DFT (r2SCAN) gives alpha-AgNpO<sub>2</sub>(SeO<sub>3</sub>) a hole mass (along b) of 24 m_e and a hole mass (along a) of 41 m_e.
DFT (r2SCAN) predicts that Bi3CmO6 (space group R3) has a hole mass (in the ab plane) of 1.1 m_e and a hole mass (along c) of 8.2 m_e.
r²SCAN+rVV10 predicts that monoclinic CaN<sub>2</sub>Br<sub>2</sub> (space group No. 12) has a hole mass (along a) of 2.8 m_e, a hole mass (along b) of 3.2 m_e and a hole mass (normal to the ab plane) of 42 m_e.
DFT (r2SCAN) gives monoclinic YAcW<sub>2</sub>N<sub>6</sub> (space group No. 15) a hole mass (at 22° from [10−1]) of 0.80 m_e, a hole mass (along b) of 1.7 m_e and a hole mass (at 10° from [101]) of 3.6 m_e.